- Zr5CdPb3 (P6_3/mcm, hexagonal): DFT-r2SCAN 400–700 nm absorption cross section per volume of a sphere in water in the small-particle limit 14 μm²/μm³, 700–1350 nm absorption cross section per volume of a sphere in water in the small-particle limit 5.2 μm²/μm³
- CaLa4Mg2 (R-3m, rhombohedral): DFT-r2SCAN 400–700 nm absorption cross section per volume of a sphere in water in the small-particle limit 20 μm²/μm³, 700–1350 nm absorption cross section per volume of a sphere in water in the small-particle limit 4.6 μm²/μm³
- FeNbN (P4/nmm, tetragonal): DFT-r2SCAN 400–700 nm absorption cross section per volume of a sphere in water in the small-particle limit 13 μm²/μm³, 700–1350 nm absorption cross section per volume of a sphere in water in the small-particle limit 6.1 μm²/μm³
- YPt2GaAl (I-4m2, tetragonal): DFT-r2SCAN 400–700 nm absorption cross section per volume of a sphere in water in the small-particle limit 29 μm²/μm³, 700–1350 nm absorption cross section per volume of a sphere in water in the small-particle limit 3.6 μm²/μm³
- Ti3ZnC (C2/m, monoclinic): DFT-r2SCAN 400–700 nm absorption cross section per volume of a sphere in water in the small-particle limit 15 μm²/μm³, 700–1350 nm absorption cross section per volume of a sphere in water in the small-particle limit 5.3 μm²/μm³
- Pd5GaP (P4/mmm): DFT-r2SCAN 400–700 nm absorption cross section per volume of a sphere in water in the small-particle limit 15 μm²/μm³, 700–1350 nm absorption cross section per volume of a sphere in water in the small-particle limit 3.1 μm²/μm³
- Zr2CoGa3 (P6_3/mmc, hexagonal): DFT-r2SCAN 400–700 nm absorption cross section per volume of a sphere in water in the small-particle limit 12 μm²/μm³, 700–1350 nm absorption cross section per volume of a sphere in water in the small-particle limit 5.0 μm²/μm³
- Mg2ZrPd (F-43m): DFT-r2SCAN 400–700 nm absorption cross section per volume of a sphere in water in the small-particle limit 17 μm²/μm³, 700–1350 nm absorption cross section per volume of a sphere in water in the small-particle limit 4.1 μm²/μm³